Calculations on Ag2SiO3(001) contacted by Ag(110) with r²SCAN+rVV10 with HSE06 band edges (remark: this method failed a lab check: a barrier's change between two metals on one substrate) yield an electron barrier of 0.411 eV and a hole barrier of 1.61 eV.
With r²SCAN+rVV10 with HSE06 band edges, we obtain for Fm-3m NbC(100) on Pnma SrCaSi(100) (remark: this method failed a lab check: a barrier's change between two metals on one substrate) an electron barrier of 0.69 eV and a hole barrier of 0.15 eV.
With HSE, we obtain for substitutional Al on the Si site at the ZrSi2(010)/Si(001) interface (2D concentration of 1.69×10¹⁴ atoms per cm²) (remark: an idealized interface; the same calculation in r2SCAN failed its lab check) an electron barrier of 0.42 eV and a hole barrier of 0.73 eV.
With r²SCAN+rVV10 with HSE06 band edges, we obtain for Ba2ZnSb2(110) contacted by ZrPtGe(001) (remark: this method failed a lab check: a barrier's change between two metals on one substrate) an electron barrier of 0.24 eV and a hole barrier of 0.38 eV.
Calculations on Fm-3m InTe(111) on P63/m Sr3GaN3(0001) with r²SCAN+rVV10 with HSE06 band edges (remark: this method failed a lab check: a barrier's change between two metals on one substrate) yield an electron barrier of -0.21 eV and a hole barrier of 1.63 eV.
Calculations on Ti2AlN on ZnTe(001) with r²SCAN with HSE06 band edges (remark: this method failed a lab check: a barrier's change between two contacts on one III–V crystal; this method failed a lab check: a barrier's change between two nitrides or other such compounds on Si or Ge) yield an electron barrier of 1.24 eV and a hole barrier of 0.72 eV.
Calculations on the Nb3Ga–N-terminated diamond(100) interface with r²SCAN with HSE06 band edges (remark: this method failed its lab check) yield an electron barrier of 3.02 eV and a hole barrier of 2.28 eV.
Calculations on Fm-3m Co2MnGa(100) on R-3m NaInS2(10-14) with r²SCAN+rVV10 with HSE06 band edges (remark: this method failed a lab check: a barrier's change between two metals on one substrate) yield an electron barrier of 0.35 eV and a hole barrier of 2.45 eV.
Calculations on MgO(100) contacted by Ti3AlN(100), lattice match 2 with r²SCAN+rVV10 with HSE06 band edges (remark: this method failed a lab check: a barrier's change between two metals on one substrate) yield an electron barrier of 2.36 eV and a hole barrier of 4.33 eV.
Calculations on Fe3Si on diamond(001) with r²SCAN with HSE06 band edges (remark: this method failed its lab check) yield an electron barrier of 4.16 eV and a hole barrier of 1.14 eV.
Calculations on I4/mcm CoSn2(100) on P-4m2 Ga2AsP(100) [zincblende (110)] with r²SCAN+rVV10 with HSE06 band edges (remark: this method failed a lab check: a barrier's change between two metals on one substrate) yield an electron barrier of 1.11 eV and a hole barrier of 0.65 eV.
With r²SCAN+rVV10 with HSE06 band edges, we obtain for monolayer MoS2 on Al(110) (remark: this method failed a lab check: a barrier's change between two contacts, against spectra) an electron barrier of 0.322 eV and a hole barrier of 1.76 eV.